{"formula": "Fe2PtPdNi2 (110)", "sg": "P4/mmm, no. 123", "case": "7.4-Å-thick slab", "xc": "r2SCAN+rVV10", "magnetic moment [μB per atom]": 1.44}
{"formula": "Li2Mo2O5(SeO3)2", "sg": "Pmn21", "xc": "r2SCANh", "lattice parameter a [angstrom]": 8.262, "lattice parameter b [angstrom]": 16.646, "c-axis length [angstrom]": 19.217}
{"formula": "ilmenite-type ZnTiO3", "sg": "R-3", "case": "gap: HSE06, wavelength: 589, thickness: 500", "xc": "r2SCAN with independent particles and HSE06's gap, where absorption reaches 1 per μm", "remark": "by direct transitions alone, 0.11 eV above the indirect gap", "E(α = 1 μm⁻¹) [eV]": 4.93}
{"formula": "NiRu3P4", "sg": "Pm, no. 6", "xc": "r²SCAN", "bulk modulus B [GPa]": 202}
{"formula": "PbCl2-type europous chloride (100)", "case": "Cl termination above Cl and 2 Eu, from the bulk band edges", "xc": "r2SCAN+rVV10", "VBM depth below vacuum [eV]": 3.90}
{"formula": "Ti4CuGaN2", "sg": "P-6m2, no. 187", "xc": "GGA-PBEsol", "intrinsic resistivity at 300 K [μΩ cm]": 50.1}
{"formula": "AgAlSnTe4", "sg": "I-4, no. 82", "xc": "r2SCAN+rVV10", "stiffness matrix element C16 [GPa]": -1.0}
{"formula": "ordered Ba0.5Sr0.5O", "sg": "P4/mmm, no. 123", "xc": "r²SCAN", "formation enthalpy [eV atom⁻¹]": -2.81}
{"formula": "C6H12Cl2GeSe2 (010)", "sg": "Cmc2_1, no. 36", "case": "H termination above GeCSe2", "xc": "r2SCAN+rVV10", "isotropic surface stress f (tensile positive) [N/m]": 0.0}
{"formula": "NaTl2In3Cl6", "sg": "C2/m, no. 12", "xc": "r2SCAN + SOC", "spin splitting ΔEVB [meV]": 0.00, "linear spin-splitting coefficient for holes [eV Å]": 0.00, "magnitude of the conduction-band spin splitting [meV]": 0.00, "k-linear conduction-band spin-splitting coefficient [eV Å]": 0.00}
{"formula": "NaTaO2", "sg": "R3m", "xc": "LDA", "volume per atom [A^3/atom]": 10.6}
{"formula": "TiCo7", "sg": "P-6m2, no. 187", "xc": "r²SCAN", "remark": "doubtful", "electronic density of states near the Fermi level (within about 0.2 eV) [states/eV per atom]": 0.907, "spin polarization P close to the Fermi level [%]": -70.53, "highest spin magnetic moment among all atomic sites [μB]": 1.852}
{"formula": "K2PbP2O7", "sg": "P-1, no. 2", "xc": "r2SCAN shifted to the HSE06 gap", "refractive index at 9° from [001] at a wavelength of 589 nm": 1.71, "n(589 nm) at 19° from the a axis": 1.73, "refractive index at 589 nm in a direction 36° from the b axis": 1.74}
{"formula": "MnC6O6N2H6S2F6", "sg": "P-1", "xc": "r2SCAN+U+rVV10", "mean Bader charge on fluorine atoms [e]": -0.67}
{"formula": "CaGeAs", "sg": "Cmcm, no. 63", "xc": "r2SCAN+rVV10", "shear modulus [GPa]": 28, "Young's modulus [GPa]": 70}
{"formula": "ordered Cd0.5Zn0.5GeP2", "sg": "I-4, no. 82", "xc": "r²SCAN", "density [g/cm^3]": 4.38, "E_hull (compound itself excluded from the hull) [meV atom⁻¹]": 12, "cohesive energy [eV atom⁻¹]": 3.20}